compound, space group, case, method, remark, result
orthorhombic Gd2ReB6, "Pbam, no. 55", -, r2SCAN meta-GGA, -, formation energy -0.6 eV/atom
triclinic nickel metavanadate (NiV2O6), "P-1, no. 2", -, Boltzmann equation in r²SCAN+U, without scattering by spins, ratio of the best direction's lattice thermal conductivity to the worst's at 300 K by the Boltzmann equation in r2SCAN+U 1.47; lattice thermal conductivity in its worst direction at 300 K by the Boltzmann equation in r2SCAN+U 4.65 W/(m K); mean lattice thermal conductivity in r2SCAN+U at 300 K 5.79 W/(m K)
orthorhombic Cs2LiAsS4, "Fddd, no. 70", -, r²SCAN+rVV10, -, electron density of states mass 1.1 m_e; effective density of conduction states at 300 K 2.8e+19 per cm³; distance to the next conduction band 0.09 eV; hole mass 2.5 m_e; hole density of states mass 4.0 m_e; effective density of valence states at 300 K 2e+20 per cm³
tetragonal CsBa2Nb3O10, "P4/mmm, no. 123", -, r2SCAN meta-GGA, -, elastic constant (C11) 267 GPa; elastic constant (C12) 53.6 GPa; elastic constant (C13) 59.1 GPa; elastic constant (C33) 89.5 GPa; elastic constant (C44) 31.0 GPa; elastic constant (C66) 79.5 GPa
Ca3SnSi2O9, P21/c, -, r2SCAN meta-GGA, -, bulk over shear modulus 1.93; longitudinal sound speed 7.28 km/s; transverse sound speed 4.03 km/s; mean sound speed 4.49 km/s; Debye temperature 571 K; minimum lattice thermal conductivity 1.6 W/(m K)
tetragonal Zr5Ga2Sn, "I4/mcm, no. 140", -, r2SCAN meta-GGA, -, nearest neighbours (Ga–Ga) 2.69 Å; nearest neighbours (Zr–Ga) 2.81 Å; nearest neighbours (Zr–Sn) 3.03 Å
Rb3Sc2PuSe6, C2/m, -, HSE06 hybrid DFT, -, calculated band gap 2.0 eV
tetragonal Sr2AgZn4Al3, "P-4m2, no. 115", -, r2SCAN meta-GGA, -, interband ε2 (0.5 eV) 84; interband ε2 (0.75 eV) 42; interband ε2 (1 eV) 27; interband ε2 (1.25 eV) 21; interband ε2 (1.5 eV) 20; interband ε2 (2 eV) 16
rhombohedral GST124 (GeSb2Te4), "R3m, no. 160", -, r²SCAN+rVV10, -, distance to the next valence band 0.51 eV
rhombohedral CrMoF6, "R-3, no. 148", 600 K, r²SCAN+U, -, lattice thermal conductivity (a) 4.7 W/(m K); lattice thermal conductivity (b) 4.7 W/(m K); lattice thermal conductivity (c) 6.8 W/(m K)
monoclinic LaCrOSe2, "C2/m, no. 12", -, r2SCAN meta-GGA, -, bulk over shear modulus 1.82; longitudinal sound speed 5.11 km/s; transverse sound speed 2.87 km/s; mean sound speed 3.20 km/s; Debye temperature 356 K; minimum lattice thermal conductivity 0.84 W/(m K)
monoclinic Li2In2GeS6, "Cc, no. 9", -, vdW-DF3-opt2, -, formation energy -0.8 eV/atom
tetragonal Mn2Rh2Sb, "P4/nmm, no. 129", (001) surface, RPBE, -, adsorption energy of O by RPBE 1.05 eV; adsorption energy of CO by RPBE -0.51 eV; adsorption energy of O less that of CO by RPBE 1.57 eV
Ag2CdSnSe4, I-42m, -, DFT (PBEsol), -, lowest optical phonon at the zone centre (negative if imaginary) 27.58 cm⁻¹
monoclinic Ca3Zn2Bi4, "C2/m, no. 12", -, r²SCAN+rVV10, -, plasma frequency 2.49 eV; rms Fermi velocity 5.41 ×10⁵ m/s; resistivity times mean free path 46.0 ×10⁻¹⁶ Ω m²; lowest plasma frequency 1.60 eV; highest plasma frequency 3.23 eV; resistivity times mean free path along best axis 31.9 ×10⁻¹⁶ Ω m²
cubic MgZn3Te4, "P-43m, no. 215", -, r2SCAN meta-GGA, -, formation energy -0.7 eV/atom